r²SCANh run on CsInSe2 (C2/c) finished: magnetic moment = 0.00 μB per formula unit
DFT-r2SCAN run on Eu2HBO5 (P1) (remark: the magnetic order is undecided) finished: magnetic moment = 12.00 μB per formula unit
r²SCAN+U+rVV10 run on Ag3WCl8 (C222) finished: magnetic moment = 1.00 μB per formula unit
vdW-DF-cx run on SrSnS2 (Pc) finished: magnetic moment = 0.00 μB per formula unit
DFT-HSE06 run on Bi2Ge3O9 (P63/m) finished: magnetic moment = 0.00 μB per formula unit
r²SCAN+rVV10 run on rhombohedral chromium(III) chloride finished: magnetic moment = 3.0 μB per formula unit
r²SCAN+rVV10 run on tungsten dichloride dioxide (Fmm2) finished: magnetic moment = 0.00 μB per formula unit
DFT (LDA) run on Re8CrFeSi6 (I-42m) (remark: another spin order may be lower) finished: magnetic moment = 1.88 μB per formula unit
DFT-HSE06 run on Cu2SiSeS2 (Imm2) finished: magnetic moment = 0.00 μB per formula unit
DFT-r2SCAN run on Y3Zr (P-6m2) finished: magnetic moment = 0.00 μB per formula unit
DFT-PBE run on NaNi2Ge2 (I4/mmm) finished: magnetic moment = 0.00 μB per formula unit
optB86b-vdW run on Co4GeSn (P-6m2) (remark: another spin order may be lower) finished: magnetic moment = 2.13 μB per formula unit